Simulation summary

Q: What does r²SCAN give for Sc3P2Te (P63/mmc)?
A: The states at the Fermi level per eV per atom of its element (Sc 3d) is 0.47, the states at the Fermi level per eV per atom of its element (P 3p) is 0.030, the states at the Fermi level per eV per atom of its element (Te 5s) is 0.003 and the states at the Fermi level per eV per atom of its element (Te 5p) is 0.034.

Q: What does r²SCAN give for TiNi<sub>3</sub>Pt<sub>4</sub> (No. 139)?
A: The states at the Fermi level per eV per atom of its element (Ti 3d) is 0.45, the states at the Fermi level per eV per atom of its element (Ni 3d) is 1.51 and the states at the Fermi level per eV per atom of its element (Pt 5d) is 0.52.

Q: What does r²SCAN give for Ti2S3 (R-3)?
A: The states at the Fermi level per eV per atom of its element (Ti 3d) is 1.24 and the states at the Fermi level per eV per atom of its element (S 3p) is 0.090.

Q: What does r²SCAN give for TaPd<sub>2</sub>Zn (No. 123)?
A: The states at the Fermi level per eV per atom of its element (Ta 5d) is 0.94, the states at the Fermi level per eV per atom of its element (Pd 4d) is 0.26 and the states at the Fermi level per eV per atom of its element (Zn 3d) is 0.006.

Q: What does r²SCAN give for Mg<sub>2</sub>Pd<sub>4</sub>CuSb (No. 166)?
A: The states at the Fermi level per eV per atom of its element (Pd 4d) is 0.23, the states at the Fermi level per eV per atom of its element (Cu 3d) is 0.10, the states at the Fermi level per eV per atom of its element (Sb 5s) is 0.058 and the states at the Fermi level per eV per atom of its element (Sb 5p) is 0.58.

Task: estimate the r²SCAN result for Sr<sub>2</sub>Mg<sub>4</sub>GaSn<sub>3</sub> (No. 115).
Answer: states at the Fermi level per eV per atom of its element (Sr 4d) 0.26, states at the Fermi level per eV per atom of its element (Ga 4s) 0.16, states at the Fermi level per eV per atom of its element (Ga 4p) 0.44, states at the Fermi level per eV per atom of its element (Sn 5s) 0.021 and states at the Fermi level per eV per atom of its element (Sn 5p) 0.59

Task: estimate the r²SCAN result for La<sub>4</sub>ZnGaO (No. 63).
Answer: states at the Fermi level per eV per atom of its element (La 5d) 0.93, states at the Fermi level per eV per atom of its element (La 4f) 0.16, states at the Fermi level per eV per atom of its element (Zn 3d) 0.012, states at the Fermi level per eV per atom of its element (Ga 4s) 0.015, states at the Fermi level per eV per atom of its element (Ga 4p) 0.29 and states at the Fermi level per eV per atom of its element (O 2p) 0.028

Q: What does r²SCAN give for Hf<sub>4</sub>MnIn (No. 15)?
A: The states at the Fermi level per eV per atom of its element (Hf 5d) is 0.88, the states at the Fermi level per eV per atom of its element (Mn 3d) is 0.53, the states at the Fermi level per eV per atom of its element (In 5s) is 0.024 and the states at the Fermi level per eV per atom of its element (In 5p) is 0.39.